DFT results

r²SCAN run on Mn8FeH (I4/mmm, #139) finished: unit cell volume (Z = 2) = 254.6 Å³
PET-MAD-S 1.6 (machine-learned potential) run on RuIrAgTi (P3m1) finished: unit cell volume (Z = 1) = 60.60 Å³, volume per atom = 15.15 Å³
r2SCAN+U run on Ga3TiO6 (R-3m) finished: unit cell volume (hexagonal axes) = 342.3 Å³, number of atoms in the cell = 30, volume per atom = 11.41 Å³
r²SCAN run on Ho2SiO5 (P21/c) finished: unit cell volume = 392.6 Å³, number of atoms in the cell = 32, volume per atom = 12.27 Å³
PET-OMat-S (machine-learned potential) run on NiLu2S4 (Fd-3m) (remark: not the ground state) finished: unit cell volume (Z = 8) = 1236 Å³
r2SCAN+SOC run on YTi2N3 (P-3m1, #164) finished: unit cell volume = 65.57 Å³, number of atoms in the cell = 6
r2SCAN+rVV10 run on Ag2BeCl6 (C222, #21) finished: unit cell volume = 400.5 Å³, number of atoms in the cell = 18
PBEsol run on MgHgGe2P4 (I-4, #82) finished: unit cell volume (16 atoms) = 351.6 Å³